First-principles data

Task: estimate the DFT (r2SCAN) result for the (21-31) surface plane of Hf1 O6 Sr4 (R-3c).
Answer: surface energy 1.03 J/m2

Task: estimate the r2SCAN+U result for the (0001) surface plane of Mg1 Ni1 O6 Pt2 (R3).
Answer: surface energy 0.92 J/m2

Task: estimate the DFT (r2SCAN) result for the (10-11) surface plane of La2 O6 W1 (P31c).
Answer: surface energy 1.00 J/m2

Q: What does r2SCAN+rVV10 give for the (01-12) surface plane of zinc cyanamide (R-3m)?
A: The surface energy is 0.59 J/m2.

Task: estimate the DFT (r2SCAN) result for the (130) surface of Ti3CuO (Cmcm) (ending in Cu over 3 Ti).
Answer: surface energy 1.86 J/m2

Q: What does DFT (r2SCAN) give for the (103) surface plane of Al1 B1 N2 (I-42d)?
A: The surface energy is 2.42 J/m2.

Task: estimate the r2SCAN+rVV10 result for the (10-14) surface of KScO2 (R-3m).
Answer: surface energy 0.78 J/m2

Q: What does DFT (r2SCAN) give for the (310) surface plane of PZT 25/75 (I4mm)?
A: The surface energy is 0.93 J/m2.

Task: estimate the DFT (r2SCAN) result for the (13-41) surface plane of Al3 Si17 Sr4 Zn3 (R3c) (remark: perhaps lowered by a distortion).
Answer: surface energy 0.91 J/m2

Q: What does HISS give for the (100) surface plane of Au2 Zr1 (I4/mmm) (8.9 Å thick layer) (remark: doubtful: it includes the strain energy of another functional's geometry)?
A: The surface energy is 1.98 J/m2.

Q: What does r2SCAN+rVV10 give for the (001) surface plane of As2 Co2 Se1 Te1 (P2_1) (ISPIN = 1)?
A: The surface energy is 1.12 J/m2.

Task: estimate the HSE12s result for the (111) surface plane of Ga1 Rh3 (Pm-3m) (10.9 Å thick layer) (remark: doubtful: it includes the strain energy of another functional's geometry).
Answer: surface energy 1.68 J/m2

Task: estimate the DFT (r2SCAN) result for the (100) surface plane of La1 Ni1 Sb1 (F-43m) (terminated by a half-occupied layer of Ni, with LaSb beneath).
Answer: surface energy 0.85 J/m2

Q: What does DFT (r2SCAN) give for the (130) surface plane of Ba4 La1 O5 (I4)?
A: The surface energy is 0.41 J/m2.

Task: estimate the DFT (r2SCAN) result for the (210) surface plane of Cd1 Hg1 O4 Tl2 (P4/mmm).
Answer: surface energy 0.02 J/m2

Q: What does DFT (r2SCAN) give for the (20-1) surface plane of Ca2 Cu1 Ge2 (C2/m) (Ca-terminated, with CaGe beneath)?
A: The surface energy is 0.67 J/m2.

Q: What does r2SCAN+rVV10 give for the (10-1) surface of Li3In3SiTe4Se4 (Pc)?
A: The surface energy is 0.43 J/m2.

Q: What does DFT (r2SCAN) give for the (221) surface plane of CsCl-type NiIn (ISPIN = 1)?
A: The surface energy is 1.19 J/m2.

Task: estimate the r2SCAN+rVV10 result for the (011) surface plane of Gd2 Os1 (Pnma).
Answer: surface energy 1.26 J/m2

Q: What does r2SCAN+rVV10 give for the (110) surface plane of Ba1 Bi3 (Pm-3m) (terminated by a half-occupied layer of Bi, with BaBi beneath)?
A: The surface energy is 0.49 J/m2.

Q: What does hybrid DFT (HSE06) give for the (100) surface plane of Br2 Cs1 F2 Rb1 (I4mm) (4.2 Å thick layer)?
A: The surface energy is 0.18 J/m2.

Q: What does PBEsol+D3(BJ) give for the (110) surface plane of H1 Li1 Te1 (Pmc2_1) (7.4 Å thick layer) (remark: doubtful: it includes the strain energy of another functional's geometry)?
A: The surface energy is 0.30 J/m2.

Q: What does DFT (r2SCAN) give for the (11-21) surface of Fe6Ga2B (P-62m)?
A: The surface energy is 2.05 J/m2.

Task: estimate the r2SCAN+D4 result for the (001) surface of CdSb2Se2S2 (C2/m).
Answer: surface energy 0.16 J/m2